Calculated properties

According to N12, Pb₅MgTeSe₃S₂ (I4mm, no. 107) (remark: doubtful: it includes the strain energy of another functional's geometry) has an energy of mixing from Pb5MgSe3S3 and Pb5MgTe3Se3 in the P4/mmm structure of 9.539 meV/atom.